First-principles data

Formula & Space group & Method & Result \\
\hline
Ca-Au-Al compound Ca₂Au₅Al₃ & Cmc2₁ & r²SCAN & unit cell volume (Z = 4) 783.2 Å³ \\
Ba2YInSe5 & Cmc21 & r²SCAN & cell volume 1095 Å³; number of atoms in the cell 36 \\